Calculated properties

With r2SCAN+U, we obtain for MgVAs2O7 (space group P21/c) a V magnetic moment of 0.72 μ_B.
With r2SCAN, we obtain for Cr2AsSe (space group P-6m2) a Cr magnetic moment of 3.37 μ_B, an As magnetic moment of -0.25 μ_B and a Se magnetic moment of -0.09 μ_B.
Calculations on cubic perovskite SrNiO3 with r2SCAN+U yield a Ni magnetic moment of 1.09 μ_B and an O magnetic moment of -0.36 μ_B.
With r2SCAN, we obtain for Ba12Zn6Al (space group Im-3) an Al magnetic moment of 0.04 μ_B.
With r2SCAN+U, we obtain for the yttrium iron iridium oxide Y2FeIrO7 (space group Imma) a Fe magnetic moment of 3.94 μ_B and an Ir magnetic moment of -0.81 μ_B.
Calculations on RbPuSnI6 (space group P312) with r2SCAN+U yield a Pu magnetic moment of 4.93 μ_B.
With r2SCAN+U, we obtain for the copper nickel fluoride Cu2NiF6 (space group C2/m) a Cu magnetic moment of 0.80 μ_B and a Ni magnetic moment of -1.74 μ_B.
Calculations on the yttrium silver uranium sulfide YAgUS4 (space group Imma) with r2SCAN+rVV10 yield a U magnetic moment of 1.90 μ_B.
Calculations on CrV2Te3Se (space group Cm) with r2SCAN yield a Cr magnetic moment of 3.27 μ_B and a Se magnetic moment of -0.10 μ_B.
Calculations on KFeTeO6 (space group P312) with r2SCAN+U yield a Fe magnetic moment of 2.76 μ_B.
Calculations on the gadolinium chloride GdCl3 (space group P63/m) with r2SCAN yield a Gd magnetic moment of 6.98 μ_B.
Calculations on the sodium silver plutonium bromide NaAgPuBr6 (space group P-31c) with r2SCAN+U yield a Pu magnetic moment of 4.09 μ_B and a Br magnetic moment of -0.04 μ_B.
Calculations on Zr2V3Co (space group Amm2) with r2SCAN yield a Co magnetic moment of -0.06 μ_B.
With r2SCAN, we obtain for intermetallic ZrNiAuAl (space group P63mc) a Ni magnetic moment of 0.14 μ_B.
With r2SCAN+U, we obtain for the potassium magnesium cobalt fluoride K3Mg2CoF9 (space group P-3m1) a Co magnetic moment of 2.65 μ_B.
Calculations on Ni3Rh2Pt3 (space group Immm) with r2SCAN yield a Rh magnetic moment of 0.90 μ_B.
Calculations on the yttrium iron nickel phosphide YFeNiP2 (space group I-4m2) with r2SCAN yield a Fe magnetic moment of 1.65 μ_B and a Ni magnetic moment of 0.24 μ_B.
Calculations on intermetallic Mo5CrGa2 (space group P-4m2) with r2SCAN yield a Cr magnetic moment of 1.63 μ_B.
With r2SCAN+U+rVV10, we obtain for C20H28CoNa2O26 (space group P-1) a Co magnetic moment of 2.64 μ_B.
Calculations on Ba3YMnS6 (space group R-3c) with r2SCAN+rVV10 yield a Mn magnetic moment of 3.84 μ_B.